Crystal & Symmetry & System & Theory & Remark & Result \\
\hline
InAl$_{2}$As$_{3}$ (indium aluminum arsenide) & Cc, no. 9 & carbon replacing arsenic (C$_{As}$), 4a (0.13, 0.26, 0.87), allowed μ$_{i}$ giving the lowest defect ΔH$_{f}$ & r²SCAN+rVV10 with HSE06 band edges & - & formation energy (E$_{F}$ = E$_{g}$/2) 1.36 eV \\
C$_{16}$H$_{22}$Fe$_{3}$N$_{2}$O$_{20}$P$_{4}$ & P$\bar{1}$, no. 2 & - & r²SCAN+rVV10 & - & minimum H–O interatomic distance 0.96 Å; minimum N–H interatomic distance 1.03 Å; minimum H–C interatomic distance 1.08 Å; minimum C–O interatomic distance 1.24 Å; first-neighbor distance r(C–C) 1.38 Å; minimum P–O interatomic distance 1.50 Å \\
C-type gallium metaphosphate & Cc, no. 9 & - & r2SCAN & - & hole effective mass at 15 degrees from the direction perpendicular to the bc plane 5.9 mₑ; m* of holes at 15° from the c-axis 12 mₑ; effective mass of holes in the b direction 16 mₑ \\
Cs$_{2}$MoCl$_{5}$ (cesium molybdenum chloride) & P4/mmm, no. 123 & - & HISS & not the ground state & computed E$_{gap}$ 2.97 eV \\